DFT results

| Formula | Space group | Method | Result |
|---|---|---|---|
| Cu4CaAs2 | No. 136 | r²SCAN | intraband plasma frequency 3.11 eV; rms electron group velocity at EF 5.43 ×10⁵ m/s; product of resistivity and mean free path 30.1 ×10⁻¹⁶ Ω m²; lowest plasma frequency ωp 2.51 eV; ħω_p (max) 4.05 eV; ρλ along the most favorable axis 18.1 ×10⁻¹⁶ Ω m² |
| ZnCuPt2 | No. 225 | r²SCAN | intraband plasma frequency 5.97 eV; rms electron group velocity at EF 10.9 ×10⁵ m/s; product of resistivity and mean free path 15.0 ×10⁻¹⁶ Ω m² |
| Ag4Pd5Mg | No. 123 | r²SCAN | intraband plasma frequency 5.97 eV; rms electron group velocity at EF 10.3 ×10⁵ m/s; product of resistivity and mean free path 14.4 ×10⁻¹⁶ Ω m²; lowest plasma frequency ωp 5.66 eV; ħω_p (max) 6.12 eV; ρλ along the most favorable axis 13.5 ×10⁻¹⁶ Ω m² |
| CeAm2O6 | P-3m1 | r²SCAN | intraband plasma frequency 1.90 eV; rms electron group velocity at EF 1.74 ×10⁵ m/s; product of resistivity and mean free path 25.2 ×10⁻¹⁶ Ω m²; lowest plasma frequency ωp 0.46 eV; ħω_p (max) 2.31 eV; ρλ along the most favorable axis 17.3 ×10⁻¹⁶ Ω m² |